compound & symmetry & theory & result \\
\hline
CaRhAsO6 & P-31c & r²SCAN & single-crystal elastic constant C11 270 GPa; single-crystal elastic constant C12 136 GPa; single-crystal elastic constant C13 67.6 GPa; single-crystal elastic constant C33 129 GPa; single-crystal elastic constant C44 49.4 GPa; single-crystal elastic constant C15 19.8 GPa \\
Zn$_{3}$Hf & Cmcm, orthorhombic & r²SCAN & single-crystal elastic constant C11 124 GPa; single-crystal elastic constant C12 108 GPa; single-crystal elastic constant C13 92.6 GPa; single-crystal elastic constant C22 197 GPa; single-crystal elastic constant C23 57.6 GPa; single-crystal elastic constant C33 209 GPa \\
alpha-MnTe & P63/mmc & r²SCAN & single-crystal elastic constant C11 88.2 GPa; single-crystal elastic constant C12 38.7 GPa; single-crystal elastic constant C13 35.0 GPa; single-crystal elastic constant C33 93.5 GPa; single-crystal elastic constant C44 23.5 GPa \\
Ag(C$_{2}$H$_{6}$N$_{2}$S)(CN) & P$\bar{1}$, triclinic & r2SCAN+rVV10 & single-crystal elastic constant C24 -4.8 GPa; single-crystal elastic constant C25 2.3 GPa; single-crystal elastic constant C26 8.2 GPa; single-crystal elastic constant C34 -8.4 GPa; single-crystal elastic constant C35 8.4 GPa; single-crystal elastic constant C36 8.4 GPa \\
CsHSO4 & P21/c & r²SCAN & single-crystal elastic constant C46 3.4 GPa \\
Pt$_{2}$MgBa$_{2}$ & Immm, orthorhombic & r²SCAN & single-crystal elastic constant C11 82.2 GPa; single-crystal elastic constant C12 29.0 GPa; single-crystal elastic constant C13 37.6 GPa; single-crystal elastic constant C22 47.1 GPa; single-crystal elastic constant C23 31.2 GPa; single-crystal elastic constant C33 73.4 GPa \\
Ni$_{3}$OF$_{5}$ & P1, triclinic & r2SCAN+U & single-crystal elastic constant C11 140 GPa; single-crystal elastic constant C12 110 GPa; single-crystal elastic constant C13 98.2 GPa; single-crystal elastic constant C22 167 GPa; single-crystal elastic constant C23 91.1 GPa; single-crystal elastic constant C33 201 GPa \\
AlB2-type HfB$_{2}$ & - & r²SCAN & single-crystal elastic constant C11 620 GPa; single-crystal elastic constant C12 64.7 GPa; single-crystal elastic constant C13 124 GPa; single-crystal elastic constant C33 457 GPa; single-crystal elastic constant C44 269 GPa \\
Mn2RhCu & Pmm2 & r²SCAN & single-crystal elastic constant C11 196 GPa; single-crystal elastic constant C12 128 GPa; single-crystal elastic constant C13 60.9 GPa; single-crystal elastic constant C22 149 GPa; single-crystal elastic constant C23 118 GPa; single-crystal elastic constant C33 273 GPa \\
Ba2Sr2Mg & I4/mmm & r²SCAN & single-crystal elastic constant C11 22.0 GPa; single-crystal elastic constant C12 6.4 GPa; single-crystal elastic constant C13 9.5 GPa; single-crystal elastic constant C33 16.3 GPa; single-crystal elastic constant C44 10.2 GPa; single-crystal elastic constant C66 7.7 GPa \\
AgAu5Al2 & Immm & r²SCAN & single-crystal elastic constant C11 114 GPa; single-crystal elastic constant C12 118 GPa; single-crystal elastic constant C13 94.4 GPa; single-crystal elastic constant C22 190 GPa; single-crystal elastic constant C23 142 GPa; single-crystal elastic constant C33 167 GPa \\
Al$_{13}$Ru$_{4}$ & C2/m, monoclinic & r²SCAN & single-crystal elastic constant C44 70.5 GPa; single-crystal elastic constant C55 90.1 GPa; single-crystal elastic constant C66 87.7 GPa; single-crystal elastic constant C15 -1.0 GPa; single-crystal elastic constant C25 8.5 GPa; single-crystal elastic constant C35 -5.6 GPa \\